Calculated properties

RuNb<sub>2</sub> (I4/mmm) by PET-MAD-S 1.6 (machine-learned potential) -> lowest optical phonon at the zone centre (negative if imaginary) 152.0 cm⁻¹
Ga<sub>2</sub>LiRbS<sub>4</sub> (I-4), +1% biaxial strain parallel to (100) by PET-OMAD-S (machine-learned potential) -> lowest optical phonon at the zone centre (negative if imaginary) 57.96 cm⁻¹
SnIn<sub>3</sub>Pd<sub>4</sub>Ba<sub>2</sub> (P-4m2) by r²SCAN -> absorption of a small sphere in water (400 to 700 nm) 35 μm²/μm³, absorption of a small sphere in water (700 to 1350 nm) 4.4 μm²/μm³
TlLi<sub>2</sub>PO<sub>4</sub> (I-42m), under uniaxial strain of -1.5% in the [100] direction, other dimensions fixed by HSE -> computed band gap 4.46 eV
(010) Zn<sub>3</sub>CdS<sub>3</sub>Te surface (Cm), 7.9 Å thin film by HSE -> surface energy 0.17 J/m2
Ba2InO (Cmcm) by r²SCAN+rVV10 -> electrons per atom (filled shells, O 2p) 5.3, band centre from the Fermi level (filled shells, O 2p) -4.03 eV
Zn<sub>2</sub>Mg<sub>2</sub>Se<sub>3</sub>Te (C2) by PBE0 -> computed smallest direct gap 3.409 eV
Ga<sub>4</sub>LaSr (P6/mmm) by r²SCAN -> field gradient Vzz (Sr) -0.76 ×10²¹ V/m², field gradient's asymmetry (Sr) 0.00, quadrupole coupling size (Sr) 5.57 MHz, highest NQR line (Sr) 0.929 MHz, field gradient Vzz (La) 5.57 ×10²¹ V/m², field gradient's asymmetry (La) 0.00